Within r2SCAN, MgCd5Te6 (C222, No. 21) is found to have a volume of the unit cell of 839.7 Å³ and a number of atoms in the cell of 24. Within PBEsol, Au3SbSe4 (I-42m, No. 121) is found to have a conventional cell volume (16 atoms) of 422.0 Å³. Ga2S5 (C2/m) was studied in r2SCAN+D3(BJ), where its unit-cell volume equals 298.0 Å³, its number of formula units Z equals 2 and its volume per atom equals 21.29 Å³. Heusler ScNi2In was studied in LAK, where its unit-cell volume equals 254.6 Å³, its number of formula units Z equals 4 and its volume per atom equals 15.91 Å³. Within PET-MAD-S 1.6 (machine-learned potential), In3Al2P4N (R3m) is found to have a unit cell volume (hexagonal axes, Z = 3) of 642.1 Å³. Within PBEsol, ScLaPt2Al2 (P-3m1, No. 164) is found to have a cell volume V of 118.1 Å³ and a number of formula units Z of 1. Within PBE, cubic perovskite SrZrO3 is found to have a unit cell volume (5 atoms) of 72.25 Å³ and a volume per atom of 14.45 Å³. Within PET-OMat-S (machine-learned potential), TiRuPtSi2 (I-4m2) is found to have a unit-cell volume of 153.6 Å³ and a number of atoms in the cell of 10. VMo4Ir5 (P4/mmm, No. 123) was studied in r2SCAN, where its cell volume V (Z = 1) equals 145.3 Å³. Within r2SCAN, Na3Co(BO3)2 (P-1) is found to have a cell volume V (Z = 1) of 123.8 Å³ and a volume per atom of 10.32 Å³. MnFe3PtNi3 (Imm2, No. 44) was studied in PBEsol, where its volume of the conventional unit cell equals 184.5 Å³, its number of formula units Z equals 2 and its volume per atom equals 11.53 Å³. CdMg3O4 (P-4m2, No. 115) was studied in r2SCAN-L, where its unit cell volume equals 102.9 Å³ and its number of formula units Z equals 1. Within PBEsol, W2Au (I4/mmm, No. 139) is found to have a conventional cell volume of 95.82 Å³ and a number of formula units Z of 2. Co3PdSb8 (R-3, No. 148) was studied in PBE, where its unit cell volume (hexagonal axes) equals 762.8 Å³ and its number of atoms in the cell equals 36. Within PBEsol, Y2Ni2In (Cmmm, No. 65) is found to have a volume of the conventional unit cell (Z = 2) of 197.1 Å³ and a volume per atom of 19.71 Å³. Ca3RuO6 (P2_1/c, No. 14) was studied in r2SCAN, where its conventional cell volume (20 atoms) equals 252.8 Å³ and its volume per atom equals 12.64 Å³.